Computed values

r²SCAN+rVV10 predicts that Be4S4Sn (space group Pm) has a unit cell volume of 291.2 Å³ and a number of atoms in the cell of 18.
DFT (r2SCAN) predicts that Ga4Mg2Y (space group Immm) has a unit cell volume (14 atoms) of 285.2 Å³.
rVV10 gives tin monophosphide (space group Cm) a unit cell volume of 220.6 Å³ and a number of formula units Z of 4.
hybrid DFT (HSE06) gives Pt5Zn3 (space group Pbam) a unit cell volume of 233.0 Å³, a number of atoms in the cell of 16 and a volume per atom of 14.56 Å³.
SevenNet-0 (machine-learned potential) gives LiRuSc2 (space group Fm-3m) a unit cell volume of 280.7 Å³ and a number of atoms in the cell of 16.
DFT (PBEsol) gives Co3NNb4V (space group R-3m) a unit cell volume (hexagonal axes, Z = 9) of 1052 Å³ and a volume per atom of 12.99 Å³.
SevenNet-l3i5 (machine-learned potential) gives zirconium disilicide (space group Cmcm) a unit cell volume of 202.3 Å³ and a number of formula units Z of 4.
MS0 predicts that BrCl4IRb2Th (space group Cm) has a unit cell volume of 665.7 Å³, a number of atoms in the cell of 18 and a volume per atom of 36.98 Å³.
PET-OMAD-S+D3(BJ) (machine-learned potential) predicts that AlAsGaIn2Sb3 (space group Cm) has a unit cell volume of 461.9 Å³ and a number of formula units Z of 2.
HSEsol gives AsReV (space group P4/nmm) a unit cell volume of 90.53 Å³ and a number of atoms in the cell of 6.
GFN1-xTB (tight binding) gives BIn5N6 (space group Pmm2) a unit cell volume of 182.9 Å³ and a number of formula units Z of 1.
DFT (PBEsol) gives zeta-C3V4 a unit cell volume (hexagonal axes) of 200.1 Å³, a number of formula units Z of 3 and a volume per atom of 9.529 Å³.
DFT (PBEsol) predicts that rocksalt titanium monocarbide (space group Fm-3m) has a unit cell volume of 79.13 Å³ and a number of formula units Z of 4.
DFT (PBEsol) predicts that Cl6Li2MnPb (space group R-3) has a unit cell volume (hexagonal axes, 30 atoms) of 699.3 Å³.
SCAN gives Se2TlY (space group P6_3/mmc) a unit cell volume (Z = 2) of 231.5 Å³.
N12 predicts that Be2CdMgTe4 (space group P3m1) has a unit cell volume of 221.0 Å³ and a number of atoms in the cell of 8.
DFT (r2SCAN) predicts that CuIn12La4 (space group Im-3m) has a unit cell volume (Z = 2) of 882.0 Å³.
r²SCAN+U predicts that Ge2O5Ti2 (space group P-4m2) has a unit cell volume of 939.6 Å³ and a number of formula units Z of 8.
DFT (r2SCAN) predicts that AgCu3La2 (space group Pmm2) has a unit cell volume (Z = 1) of 130.5 Å³.
CHGNet 0.3.0 (machine-learned potential) gives RhCo (space group R-3m) a unit cell volume (hexagonal axes) of 76.29 Å³ and a number of formula units Z of 3.
DFT (PBE) predicts that Co3Fe6Ti (space group Pmmm) has a unit cell volume of 236.6 Å³, a number of atoms in the cell of 20 and a volume per atom of 11.83 Å³.
MACE-MPA-0 (machine-learned potential) gives Fe2Pd2Pt4V (space group Cm) a unit cell volume (Z = 2) of 261.5 Å³.
hybrid DFT (HSE06) predicts that N3WY (space group C2/c) has a unit cell volume of 609.6 Å³ and a number of formula units Z of 8.
DFT (PBEsol) predicts that InGaN2 (space group P-4m2) has a unit cell volume of 53.24 Å³, a number of atoms in the cell of 4 and a volume per atom of 13.31 Å³.
DFT (PBEsol) predicts that Al3As7In2Sc2 (space group Cm) has a unit cell volume (Z = 2) of 561.4 Å³.
DFT (r2SCAN) gives K5RbS3 (space group Imm2) a unit cell volume (18 atoms) of 625.5 Å³.
DFT (r2SCAN) gives Y12Cu6Sn (space group Im-3) a unit cell volume of 967.9 Å³ and a number of atoms in the cell of 38.
PBE+U predicts that GdGePd2 (space group Pnma) has a unit cell volume (Z = 4) of 303.0 Å³.
vdW-DF3-opt2 gives SrGe2As2 (space group R-3m) a unit cell volume (hexagonal axes, 15 atoms) of 361.2 Å³.
DFT (PBEsol) predicts that CuLaO7Ta2 (space group I-4m2) has a unit cell volume (22 atoms) of 285.8 Å³.
hybrid DFT (HSE06) gives Ge5MgNi4Ti4Zn (space group R3m) a unit cell volume (hexagonal axes, 45 atoms) of 692.1 Å³ and a volume per atom of 15.38 Å³.
DFT (r2SCAN) gives Pd12Cu3Ge4 (space group I-43d) a unit cell volume of 1097 Å³ and a number of atoms in the cell of 76.